DFT results

Task: estimate the PBE+D3(BJ) result for antifluorite rubidium sulfide in No. 225 (at p = 2 GPa).
Answer: εs 5.5

Task: estimate the r²SCAN+rVV10 result for Th₂ICl₇ in No. 5.
Answer: formation energy -2.39 eV per atom

Q: What does mBJ give for cubic cesium cadmium chloride in No. 221?
A: The conduction-band effective mass is 0.36 m₀.

Q: What does r²SCAN+rVV10 give for ZnSr₃S₄ in No. 160?
A: The formation energy is -1.98 eV per atom.